1. Zr<sub>4</sub>Ni<sub>7</sub>Ge<sub>6</sub> (space group #229), Sb substitutional on Ge, 1 in every 12 substituted: mBEEF density of states N(E) averaged over approximately E<sub>F</sub> ± 0.4 eV 0.745 states/eV per atom
2. C24H18N6 (space group P-1): HSE06+D3 calculated E<sub>gap</sub> 0.59 eV